DFT results

compound & space group & functional & result \\
\hline
monoclinic ordered Mg$_{0.25}$Cd$_{0.25}$Zn$_{0.5}$Te$_{0.625}$Se$_{0.375}$ & #6 & r2SCAN & unit cell volume 463.8 Å³; number of atoms in the cell 16 \\
monoclinic Na$_{3}$GdF$_{6}$ & #11 & r2SCAN+rVV10 & cell volume (Z = 2) 253.8 Å³ \\
SbGaSe2Te & R3m & PBE+D3(BJ) & cell volume V (hexagonal axes) 384.8 Å³; number of formula units Z 3 \\
omega-Nb & P6/mmm & LDA & unit cell volume (3 atoms) 52.34 Å³ \\
orthorhombic BaBe$_{2}$Si$_{2}$O$_{7}$ & #31 & r2SCAN & conventional cell volume (Z = 2) 267.8 Å³ \\
tetragonal Ca$_{4}$SnTe$_{5}$ & #139 & PET-OMat-S (machine-learned potential) & cell volume V 657.2 Å³; number of atoms in the cell 20 \\
orthorhombic HfZr$_{2}$GeO$_{8}$ & #65 & r2SCAN & volume of the conventional unit cell 284.7 Å³; number of formula units Z 2; volume per atom 11.86 Å³ \\
In5GaSbPAs4 & Pm & PBEsol & unit cell volume 339.5 Å³; number of formula units Z 1 \\
alpha-Al$_{2}$O$_{3}$ & #167 & WC & cell volume V (hexagonal axes, 30 atoms) 258.8 Å³ \\
orthorhombic Mn$_{3}$Fe$_{3}$PdNi & #63 & SevenNet-0 (machine-learned potential) & unit cell volume (32 atoms) 405.0 Å³ \\
tetragonal GaSb & #123 & SCAN & volume of the conventional unit cell 46.38 Å³; number of atoms in the cell 2 \\
PbRuSe4 & Cmmm & vdW-DF-cx & cell volume (Z = 2) 319.9 Å³ \\